| Compound | Space group | Functional | Remark | Result |
|---|---|---|---|---|
| CHf₅O₈ | P3̄m1 | DFT (r2SCAN) | - | total spin moment 0.00 μB per formula unit |
| Mo₄Ta₃Ti₂ | I4/mmm | DFT-LDA | - | magnetic moment 0.00 μB/formula unit |
| CuMg₂₆Se₂₇ | Fm3̄m | DFT (r2SCAN) | - | net moment 1.00 μB/formula unit |
| double perovskite CaIrO₆Sr₂ | - | DFT (r2SCAN) | - | magnetic moment per formula unit 0.00 μB |
| Cu₂In₃Ti₃ | P6̄2m | r2SCAN+rVV10 | - | net magnetic moment 0.98 μB/formula unit |
| Ru2CrSi | P4/mmm | DFT (r2SCAN) | - | total spin moment 0.00 μB per formula unit |
| Ag₂CrI₆O₁₈ | R3̄ | PBE+U | another spin order may be lower | magnetic moment per formula unit 2.00 μB |
| Gd₂O₇Sn₂ | C2/m | EV93 | another spin order may be lower | magnetic moment per formula unit 14.00 μB |
| AgAu2Sc3O6 | Cmcm | hybrid DFT (HSE06) | - | net moment 0.00 μB/formula unit |
| AlFe₃Ge | Pm3̄m | DFT (PBEsol) | another spin order may be lower | net magnetic moment 5.63 μB/formula unit |
| Bi₂O₄Pb | I4/mmm | r2SCAN+rVV10 | - | total spin moment per formula unit 0.00 μB |
| BN | P-62c | r2SCAN+rVV10 | - | total magnetic moment per formula unit 0.00 μB |